DFT results

At the r2SCAN meta-GGA level, Nd2S3 [Pnma] (at 300 K) shows a lattice thermal conductivity (κl) along [100] of 2.4 W/(m·K), a κ_lat (b axis) of 3.8 W/(m·K) and a κph ∥ c of 1.8 W/(m·K). Measurements on it find a thermal conductivity of 2.26 W/(m K) (α, 300 K, approximate).
At the r2SCAN+rVV10 level, InYSe3 [#156] (absolute temperature 600 K) shows a lattice thermal conductivity κL of 2.6 W/(m·K), a lattice thermal conductivity without isotope scattering of 2.6 W/(m·K), a κ_lat (grain size 100 nm) of 2.0 W/(m·K), a lattice thermal diffusivity (D_lat) of 1.8 mm²/s, an isochoric volumetric heat capacity of 1.43 MJ/(m³ K) and a heat-capacity-weighted phonon–phonon linewidth in per cent of frequency of 3.0.
At the r2SCAN meta-GGA level, NaCa3RuO6 [R-3c] (at 300 K) shows a lattice thermal conductivity κL of 4.7 W/(m·K), a lattice thermal conductivity without isotope scattering of 4.7 W/(m·K), a κ_lat (grain size 100 nm) of 3.7 W/(m·K), a lattice thermal diffusivity (D_lat) of 1.7 mm²/s, an isochoric volumetric heat capacity of 2.70 MJ/(m³ K) and a heat-capacity-weighted phonon–phonon linewidth in per cent of frequency of 2.0.
According to r2SCAN meta-GGA, ZnMgS2 [#156] (absolute temperature 300 K) has a lattice thermal conductivity κL of 17 W/(m·K), a lattice thermal conductivity without isotope scattering of 18 W/(m·K), a κ_lat (grain size 100 nm) of 8.3 W/(m·K), a lattice thermal diffusivity (D_lat) of 10 mm²/s, an isochoric volumetric heat capacity of 1.74 MJ/(m³ K) and a heat-capacity-weighted phonon–phonon linewidth in per cent of frequency of 1.1.